DFT results

NiPt9Sn2 (P4/mmm) was studied in r²SCAN+SOC, where its magnetocrystalline anisotropy constant equals 1.32 MJ/m³, its MCA energy equals 1.6 meV per magnetic atom and its spin-only saturation magnetization μ₀M_s equals 0.14 T.
Within r²SCAN+SOC, Ca2FeCoB2 (P-4m2) is found to have a magnetocrystalline anisotropy constant of -0.15 MJ/m³.
Within r²SCAN+SOC, TaFe3B2 (P6/mmm) is found to have a magnetocrystalline anisotropy constant of -3.03 MJ/m³ and a MCA energy of -0.39 meV per magnetic atom.
Fe5Co3 (P4/mmm) was studied in r²SCAN+SOC, where its magnetocrystalline anisotropy constant equals 0.23 MJ/m³, its MCA energy equals 0.016 meV per magnetic atom, its magnetocrystalline anisotropy field μ₀H_A equals 0.23 T, its dimensionless magnetic hardness (κ) equals 0.22, its theoretical maximum energy product equals 410 kJ/m³ and its spin-only saturation magnetization μ₀M_s equals 2.45 T.
Within r²SCAN+SOC, Ti3VRu2 (P4/mmm) is found to have a magnetocrystalline anisotropy constant of 0.10 MJ/m³ and a MCA energy of 0.057 meV per magnetic atom.
Mg2VPd9 (P4/mmm) was studied in r²SCAN+SOC, where its magnetocrystalline anisotropy constant equals -0.032 MJ/m³ and its MCA energy equals -0.036 meV per magnetic atom.
Y2MnPt3Si4 (P-4m2) was studied in r²SCAN+SOC, where its magnetocrystalline anisotropy constant equals 0.62 MJ/m³ and its MCA energy equals 0.66 meV per magnetic atom.
Within r²SCAN+SOC, Fe3Ni3Pt2 (Pmmm) is found to have a magnetocrystalline anisotropy constant of 2.67 MJ/m³, a MCA energy of 0.28 meV per magnetic atom, a magnetocrystalline anisotropy field μ₀H_A of 4.7 T, a dimensionless magnetic hardness (κ) of 1.28, a theoretical maximum energy product of 409 kJ/m³ and a spin-only saturation magnetization μ₀M_s of 1.43 T.
Within r²SCAN+SOC, Ag2NiCr2S6 (C2/m) is found to have a magnetocrystalline anisotropy constant of 0.047 MJ/m³ and a MCA energy of 0.031 meV per magnetic atom.
Within r²SCAN+SOC, SrCoNiGe2 (I-4m2) is found to have a magnetocrystalline anisotropy constant of 0.076 MJ/m³ and a MCA energy of 0.042 meV per magnetic atom.
Within r²SCAN+SOC, MnPt3Al2 (Imma) is found to have a magnetocrystalline anisotropy constant of 3.36 MJ/m³ and a MCA energy of 1.8 meV per magnetic atom.
KFeSe2 (C2/c) was studied in r²SCAN+SOC, where its magnetocrystalline anisotropy constant equals 0.097 MJ/m³ and its MCA energy equals 0.065 meV per magnetic atom.
Within r²SCAN+SOC, Ti8CoAu3 (P4/mmm) is found to have a magnetocrystalline anisotropy constant of -0.19 MJ/m³ and a MCA energy of -0.23 meV per magnetic atom.
lithium iron nitride (Li3FeN2) (Ibam) was studied in r²SCAN+SOC, where its magnetocrystalline anisotropy constant equals 0.0085 MJ/m³ and its MCA energy equals 0.0029 meV per magnetic atom.
Within r²SCAN+SOC, Fe2Pd9Ag (P4/mmm) is found to have a magnetocrystalline anisotropy constant of -0.32 MJ/m³ and a spin-only saturation magnetization μ₀M_s of 0.64 T.
Within r²SCAN+SOC, BaCuMnS3 (Cmcm) is found to have a magnetocrystalline anisotropy constant of 0.12 MJ/m³, a MCA energy of 0.092 meV per magnetic atom, a magnetocrystalline anisotropy field μ₀H_A of 0.79 T, a dimensionless magnetic hardness (κ) of 1.02, a theoretical maximum energy product of 28 kJ/m³ and a spin-only saturation magnetization μ₀M_s of 0.38 T.